Computed values

1. Hg₂Mg₄SeTe₅ (space group P3m1): DFT (r2SCAN) lowest optical-branch frequency at the BZ center (negative for an imaginary mode) 17.48 cm^-1
2. In₂PbBr₂I₂ (space group C2/m): DFT (r2SCAN) lowest optical-branch frequency at the BZ center (negative for an imaginary mode) 24.18 cm^-1, ε∞ (isotropic average) 5.867, isotropically averaged refractive index n(λ → ∞) 2.422
3. Rh₂GaGe (space group Fm3̄m), lattice fixed to that of Co₂GaGe: DFT (r2SCAN) lowest optical-branch frequency at the BZ center (negative for an imaginary mode) 207.9 cm^-1
4. Cr₂Pd (space group P4/nmm), pressure: 2 GPa: DFT (PBEsol) lowest optical-branch frequency at the BZ center (negative for an imaginary mode) 91.86 cm^-1